{"formula": "Dy₂Te₄O₁₁", "sg": "#15", "xc": "r2SCAN", "electron density of states mass [m_e]": 4.3, "effective density of conduction states at 300 K [per cm³]": 2.2e+20, "distance to the next conduction band [eV]": 0.00, "hole mass [m_e]": 2.3, "hole density of states mass [m_e]": 2.6, "effective density of valence states at 300 K [per cm³]": 1.1e+20}
{"formula": "Li₈CrS₆", "sg": "#185", "xc": "r2SCAN", "electron density of states mass [m_e]": 16, "effective density of conduction states at 300 K [per cm³]": 1.5e+21, "distance to the next conduction band of its spin [eV]": 0.00, "distance to the conduction bottom of the other spin [eV]": 0.84, "hole mass [m_e]": 2.2, "hole density of states mass [m_e]": 2.6}
{"formula": "LiUBr₅", "sg": "#15", "xc": "r2SCAN+U", "electron density of states mass [m_e]": 18, "effective density of conduction states at 300 K [per cm³]": 2e+21, "distance to the next conduction band of its spin [eV]": 0.00, "distance to the conduction bottom of the other spin [eV]": 1.03, "hole mass [m_e]": 5.8, "hole density of states mass [m_e]": 4.0}
{"formula": "SrCO₃", "sg": "#12", "xc": "r2SCAN", "electron density of states mass [m_e]": 0.72, "effective density of conduction states at 300 K [per cm³]": 1.5e+19, "distance to the next conduction band [eV]": 0.92, "hole mass [m_e]": 2.8, "hole density of states mass [m_e]": 5.3, "effective density of valence states at 300 K [per cm³]": 3.1e+20}
{"formula": "Sr2SnSe2S2", "sg": "P21/m", "xc": "r2SCAN+rVV10", "electron density of states mass [m_e]": 0.62, "effective density of conduction states at 300 K [per cm³]": 1.2e+19, "distance to the next conduction band [eV]": 0.10, "hole mass [m_e]": 0.65, "hole density of states mass [m_e]": 0.87, "effective density of valence states at 300 K [per cm³]": 2e+19}
{"formula": "Sr4OBr6", "sg": "P63mc", "xc": "r2SCAN+rVV10", "electron density of states mass [m_e]": 0.31, "effective density of conduction states at 300 K [per cm³]": 4.4e+18, "distance to the next conduction band [eV]": 0.61, "hole mass [m_e]": 6.5, "hole density of states mass [m_e]": 8.7, "effective density of valence states at 300 K [per cm³]": 6.5e+20}
{"formula": "elpasolite Rb₂NaCrF₆", "xc": "r2SCAN+U", "electron density of states mass [m_e]": 4.0, "effective density of conduction states at 300 K [per cm³]": 2e+20, "distance to the next conduction band of its spin [eV]": 0.18, "distance to the conduction bottom of the other spin [eV]": 0.93, "hole mass [m_e]": 22, "hole density of states mass [m_e]": 26}
{"formula": "ZnCl₂", "sg": "#33", "xc": "r2SCAN+rVV10", "electron density of states mass [m_e]": 0.44, "effective density of conduction states at 300 K [per cm³]": 7.3e+18, "distance to the next conduction band [eV]": 1.30, "hole mass [m_e]": 2.6, "hole density of states mass [m_e]": 3.4, "effective density of valence states at 300 K [per cm³]": 1.5e+20}